Computed values

We ran r²SCAN on Nb₂VTe₄ [C2/m] and found that its V/N is 24.4 A^3/atom.